Calculated properties

Formula	Space group	Theory	Result
ZrMoC2	R3m	SevenNet-0 (machine-learned potential)	cell volume (hexagonal axes) 142.7 Å³; number of formula units Z 3; volume per atom 11.89 Å³
GaHfN2	P63/mmc	r2SCAN meta-GGA	cell volume (Z = 4) 246.6 Å³
LiPd2Cu	Fm-3m	DFT (PBE)	cell volume (Z = 4) 216.7 Å³
Ga4Al3As6P	I-4m2	DFT (PBEsol)	cell volume 627.7 Å³; number of atoms in the cell 28; volume per atom 22.42 Å³
Fe5PtNi6	Cmmm	PET-OMat-S (machine-learned potential)	cell volume 279.4 Å³; number of atoms in the cell 24
Sr3Fe2O5	Immm	r2SCAN+U	cell volume 291.2 Å³; number of formula units Z 2
YCo	P63/mmc	r2SCAN meta-GGA	cell volume (12 atoms) 244.4 Å³; volume per atom 20.37 Å³
Y2Zn8InGa	Immm	r2SCAN meta-GGA	cell volume 422.5 Å³; number of atoms in the cell 24
In2AlP2As	I-4m2	r2SCAN meta-GGA	cell volume 295.6 Å³; number of formula units Z 2; volume per atom 24.63 Å³
Sr2SnTiO6	P4/mmm	r2SCAN meta-GGA	cell volume 127.2 Å³; number of atoms in the cell 10
Mo3Zn3N	Fd-3m	HSE06 hybrid DFT	cell volume 1419 Å³; number of formula units Z 16
SnPbGe2	Pmc21	HISS	cell volume (Z = 2) 235.3 Å³